When beryllium (P4₂/mnm) is calculated with PBE, the cell volume is 32.46 Å³, the number of atoms in the cell is 4 and the volume per atom is 8.114 Å³.
We ran r2SCAN on AuAlSe₂ (P4₂/m) (remark: doubtful: two programs disagree under PBEsol) and found that its cell volume (Z = 2) is 233.4 Å³.
We ran PBEsol on Y₂PbSi (Amm2) and found that its cell volume is 196.0 Å³, its number of atoms in the cell is 8 and its volume per atom is 24.49 Å³.
We ran LDA on Fe₃Cu (Pmm2) (remark: doubtful) and found that its cell volume (Z = 1) is 40.54 Å³.